Calculated properties

SrCuGe3 in #42 | DFT-PBEsol | volume: 19.5 Å^3/atom
CsTiS2 in #160 | DFT-PBEsol | volume: 22.1 Å^3/atom
Na2AsPS4 in P1, +1% uniaxial strain along [001] | DFT (LDA) | volume: 21.1 Å^3/atom
Fe6Pd8CoNi in #65 | DFT-PBEsol | volume: 13.1 Å^3/atom